[r2SCAN with spin–orbit coupling] BaSr(CO3)2 (C2/c), holes: Seebeck coefficient at 300 K (doping 1e+18 per cm³) = 675 μV/K, Seebeck coefficient at 300 K (doping 1e+19 per cm³) = 477 μV/K, Seebeck coefficient at 300 K (doping 1e+20 per cm³) = 282 μV/K, Seebeck coefficient at 300 K (doping 1e+21 per cm³) = 106 μV/K
[r2SCAN with spin–orbit coupling] Y3AlO6 (#148), mobile electrons: highest power factor over relaxation time (300 K) = 25 ×10¹⁰ W/(m K² s), highest power factor over relaxation time (600 K) = 38 ×10¹⁰ W/(m K² s), highest power factor over relaxation time (900 K) = 44 ×10¹⁰ W/(m K² s)